DFT results

## KPd2In3 (Cmcm)
r2SCAN results
intrinsic London penetration depth from r²SCAN, with any correction for spin-orbit coupling: 56 nm
intrinsic coherence length ξ_0 (r²SCAN, SOC-corrected where applicable): 2669 nm
λ⟨ω²⟩: 48.4 meV²
r2SCAN logarithmically averaged phonon energy ħω_log, with the spin-orbit coupling correction if any: 8.7 meV